Calculated properties

ordered Al2CSe0.5S0.5 (space group I-4, tetragonal), C on the S site / r2SCAN with HSE06 band edges / emission linewidth at 300 K for hole capture by the -2 charge state 0.38 eV
Na2 O2 Pd1 (space group Immm, orthorhombic), Ca substituting for Na / r2SCAN with HSE06 band edges (remark: further charges may be stable) / emission linewidth at 300 K for hole capture by the 0 charge state 0.57 eV
Al2 As4 Ca3 (space group C2/c, monoclinic), vacancy on the As sublattice, at (0.15, 0.09, 0.94), Wyckoff 8f / r2SCAN with HSE06 band edges (remark: further charges may be stable) / emission linewidth at 300 K for hole capture by the 0 charge state 0.34 eV
Cl19 Li1 Nb6 (space group Pmma, orthorhombic), S substituting for Cl, on the 4j site with fractional coordinates 0.15, 0.5, 0.93 / r2SCAN+rVV10 with HSE06 band edges / emission linewidth at 300 K for hole capture by the -1 charge state 0.30 eV
CaAlTaO5 (space group C2/c), O vacancy, site 8f at 0.19 0.44 0.91 / r2SCAN with HSE06 band edges / emission linewidth at 300 K for hole capture by the 0 charge state 0.75 eV
CaSi(BO3)2 (space group R-3), Si on B's site / r2SCAN with HSE06 band edges / emission linewidth at 300 K for hole capture by the -1 charge state 0.89 eV
Hf1 Li2 O3 (space group C2/c, monoclinic), Cl substituting for O, at (0.23, 0.42, 0.51), Wyckoff 8f / r2SCAN with HSE06 band edges / emission linewidth at 300 K for hole capture by the 0 charge state 0.74 eV
Ir3Si5 (space group P21/c), N on Si's site, site 4e at 0.45 0.22 0.31 / r2SCAN with HSE06 band edges / emission linewidth at 300 K for hole capture by the -2 charge state 0.28 eV
Ca4(CN2)N2 (space group Pnma), Li on Ca's site, site 4c at 0.11 0.25 0.17 / r2SCAN with HSE06 band edges / FWHM at 300 K of the luminescence from electron capture by a centre of charge 0 0.47 eV
Be1 Cd1 S2 (space group I-42d, tetragonal), vacancy on the S sublattice / r2SCAN with HSE06 band edges / FWHM at 300 K of the luminescence from electron capture by a centre of charge +2 0.58 eV
C (space group Fd-3m, cubic), substitutional Ir / r2SCAN with HSE06 band edges / emission linewidth at 300 K for hole capture by the 0 charge state 0.40 eV
O4 W1 Zn1 (space group P2/c, monoclinic), N substituting for O, 4g site at (0.24, 0.12, 0.6) / r2SCAN with HSE06 band edges (remark: further charges may be stable) / FWHM at 300 K of the luminescence from electron capture by a centre of charge 0 0.67 eV
Al2 Ba1 Te4 (space group P4/nbm, tetragonal), Te on the Al site, Wyckoff position 2d (0.75, 0.25, 0.5) / r2SCAN+rVV10 with HSE06 band edges / emission linewidth at 300 K for hole capture by the 0 charge state 0.38 eV
Li4 O5 Se1 (space group C2/c, monoclinic), Cu substituting for Li, at (0.11, 0.17, 0.44), Wyckoff 8f / r2SCAN with HSE06 band edges / emission linewidth at 300 K for hole capture by the 0 charge state 0.61 eV
PbB4O7 (space group Pmn21), Tl on Pb's site / r2SCAN with HSE06 band edges / FWHM at 300 K of the luminescence from electron capture by a centre of charge 0 0.70 eV
MgZnSe2 (space group P-4m2), interstitial Se / r2SCAN+rVV10 with HSE06 band edges (remark: further charges may be stable) / FWHM at 300 K of the luminescence from electron capture by a centre of charge +1 0.29 eV
zircon-type TbPO4, Cl substituting for O / r2SCAN with HSE06 band edges / emission linewidth at 300 K for hole capture by the -1 charge state 0.91 eV
K2NiF4-type Ca2GeO4 (space group I4/mmm), Ni on Ge's site / r2SCAN with HSE06 band edges (remark: further charges may be stable) / emission linewidth at 300 K for hole capture by the -2 charge state 0.71 eV
anatase TiO2, Co interstitial / r2SCAN with HSE06 band edges (remark: further charges may be stable) / emission linewidth at 300 K for hole capture by the +2 charge state 0.68 eV
tetragonal SrSnO3 (space group I4/mcm, tetragonal), Sn on the Sr site / r2SCAN with HSE06 band edges (remark: further charges may be stable) / emission linewidth at 300 K for hole capture by the 0 charge state 0.61 eV
P10 Zn7 (space group Fdd2, orthorhombic), O substituting for P, crystallographic site 16b, atomic coordinates (0.08, 0.25, 0.21) / r2SCAN with HSE06 band edges / emission linewidth at 300 K for hole capture by the -1 charge state 0.36 eV
O2 S1 Se1 Sr2 Zn2 (space group P3m1, trigonal), N substituting for S / r2SCAN with HSE06 band edges (remark: further charges may be stable) / FWHM at 300 K of the luminescence from electron capture by a centre of charge 0 0.53 eV
ordered ZnSiAs1.5P0.5 (space group C2, monoclinic), vacancy on the Si sublattice / r2SCAN with HSE06 band edges / emission linewidth at 300 K for hole capture by the -2 charge state 0.22 eV
Ni2 O7 Sc2 (space group Fd-3m, cubic), vacancy on the O sublattice, at (0.34, 0.12, 0.12), Wyckoff 48f / r2SCAN with HSE06 band edges / FWHM at 300 K of the luminescence from electron capture by a centre of charge +2 0.26 eV
As3 Ga5 Se3 (space group Pmm2, orthorhombic), Cr substituting for Ga, 2g site at (0, 0.34, 0.01) / r2SCAN+rVV10 with HSE06 band edges / emission linewidth at 300 K for hole capture by the -1 charge state 0.22 eV
Ca1 O6 V2 (space group C2/m, monoclinic), La substituting for Ca / r2SCAN with HSE06 band edges / emission linewidth at 300 K for hole capture by the 0 charge state 0.45 eV
As1 Cs3 S4 (space group Pnma, orthorhombic), Mo substituting for As / r2SCAN+rVV10 with HSE06 band edges / emission linewidth at 300 K for hole capture by the 0 charge state 0.43 eV
Ga4 Mg1 O7 (space group C2/c, monoclinic), Li substituting for Mg / r2SCAN with HSE06 band edges (remark: further charges may be stable) / FWHM at 300 K of the luminescence from electron capture by a centre of charge 0 0.69 eV
10H-SiC (space group P3m1, trigonal), vacancy on the C sublattice, site 1a: 0 0 0.48 / r2SCAN with HSE06 band edges / emission linewidth at 300 K for hole capture by the +1 charge state 0.50 eV
ordered MgSe0.5S0.5 (space group R-3m, rhombohedral), N substituting for S / r2SCAN with HSE06 band edges (remark: further charges may be stable) / FWHM at 300 K of the luminescence from electron capture by a centre of charge 0 0.49 eV
CaSc2TiO6 (space group R3), Tm on Ca's site / r2SCAN with HSE06 band edges (remark: further charges may be stable) / emission linewidth at 300 K for hole capture by the 0 charge state 0.64 eV
cristobalite-like GeSe2 (space group I-42d, tetragonal), vanadium substituting for Ge / r2SCAN+rVV10 with HSE06 band edges / emission linewidth at 300 K for hole capture by the -1 charge state 0.28 eV